First-principles data

compound & symmetry & case & functional & remark & result \\
\hline
AgCu4 & #12 & Co at the Cu position, substitution level 1/24 & DFT-r2SCAN & - & density of states within about 0.4 eV of the Fermi energy 0.285 states/eV per atom; electron spin polarization in an energy window around EF -5.90 %; net spin magnetic moment per cell 1.929 μ_B; largest local magnetic moment (spin contribution) 1.948 μ_B \\
Co2FeAl (111) grown on RuAl2 (001) & - & - & r2SCAN+rVV10 & this method failed a lab check: work of separation & interface separation energy 3.60 J m⁻² \\
Ba2Cu2US5 & C2/m & - & DFT-r2SCAN & - & bulk modulus K 56 GPa \\
Mn2SnS6 & #12 & - & r2SCAN+rVV10 & - & electron mass parallel to the b-axis 0.73 m₀; conduction-band effective mass along the bc-plane normal 4.1 m₀; conduction-band effective mass along c 6.9 m₀ \\
CuIn3Sb2Te2 & #115 & - & DFT-HSE06 & - & computed minimum direct band gap 0.54 eV \\
Na4InBr5 & #87 & (100) slab, 14.4 Å thin film & sX-LDA & - & E_vac − E_VBM 4.7 eV \\
LiSn2IBr4 & C2/m & - & r2SCAN+rVV10 & - & I-site Vzz -30.6 ×10²¹ V/m²; asymmetry parameter η of the I EFG tensor 0.53; I NQCC (absolute value) 509 MHz; highest pure quadrupole resonance frequency of iodine 146 MHz \\
Ba2Lu2O5 & #46 & (110) slab, top layer half a layer of Lu, then BaO, from the bulk band edges & DFT-r2SCAN & - & E_vac − E_VBM 3.0 eV \\
Nb2NiCo3 & R-3m & - & MACE-MPA-0 (machine-learned potential) & - & single-crystal elastic constant C44 73.44 GPa; Poisson's ratio (Voigt–Reuss–Hill average) 0.349; longitudinal sound speed in the polycrystalline material 6.121 km s⁻¹; transverse wave speed cT in a polycrystalline solid 2.951 km s⁻¹; Debye temperature derived from elastic moduli 421.7 K \\
Mn2Ni & #139 & - & DFT-r2SCAN & - & max. atomic moment 3.72 μ_B; volume magnetization μ0M 0.00 T; abs(P(EF)) 0.00 %; magnetic energy difference ΔE = E_other − EFM (lowest-energy other order) -137 meV per magnetic atom \\
t-Se & - & substitutional P & r2SCAN+rVV10 with HSE06 band edges & - & unpaired electron number in the q = 0 state 1; unpaired electron number in the q = -1 state 0.00 \\
Nb3Ru3Ir2 & #47 & - & DFT-r2SCAN & - & mean imaginary part of the interband dielectric function from 800 to 2500 nm 53 \\
Tl2HgCd3Te5 & Cm & - & r2SCAN+rVV10 & - & shear modulus of elasticity 11 GPa; Young modulus 30 GPa \\
C5H12CuIN2S & #2 & - & r2SCAN+rVV10 & - & bulk modulus K 15 GPa \\
YGe2 & #63 & - & DFT-r2SCAN & - & elastic tensor component C44 56.2 GPa; elastic tensor component C55 71.4 GPa; elastic tensor component C66 58.0 GPa \\
YMg2Ni & #63 & - & DFT-r2SCAN & - & elastic tensor component C44 35.3 GPa; elastic tensor component C55 57.9 GPa; elastic tensor component C66 23.0 GPa \\
BaSr2O3 & #164 & - & DFT-r2SCAN & - & one-dimensional rms displacement of Ba atoms at 0 K 0.037 Å; one-dimensional rms displacement of Sr atoms at 0 K 0.040 Å; one-dimensional rms displacement of O atoms at 0 K 0.065 Å \\
CsPaTe2 & #166 & - & r2SCAN+rVV10 & - & mean atomic volume 39 Å3/atom \\
As2OSeS & #1 & (010) plane strained biaxially by -1.6% & PET-MAD-S 1.6+D3(BJ) (machine-learned potential) & without LO-TO splitting & highest-frequency Γ mode without LO–TO splitting 701 cm-1 \\
SrCaAuP & #216 & - & DFT (LDA) & - & computed VBM–CBM gap 0.3 eV \\
Ni3TiSb2(PO4)6 & R3 & - & r2SCAN+U & - & volume magnetization μ0M 0.052 T \\
Zn4OTe3 & #215 & (001) plane strained biaxially by -1.5% & DFT-r2SCAN & - & min. optical phonon freq. at Γ (imag. as negative) 62.29 cm-1 \\
SmIn2Bi & #123 & - & Meep, on r2SCAN & - & extinction ratio of the wire grid at 365 nm 26.2 dB; WGP transmittance at 365 nm 70 % \\
BeGeP2 & #122 & P self-interstitial, under the most favorable growth conditions for the defect & r2SCAN with HSE06 band edges & - & formation energy at the VBM for charge state +3 3.92 eV; formation energy at the VBM for charge state +2 3.56 eV; formation energy at the VBM for charge state +1 3.00 eV; formation energy at the VBM for charge state 0 3.92 eV; formation energy at the VBM for charge state -1 4.94 eV \\